First-principles data

DFT-r2SCAN predicts that GaReSi [#123] has a volume of the conventional unit cell of 81.66 Å³ and a number of formula units Z of 2.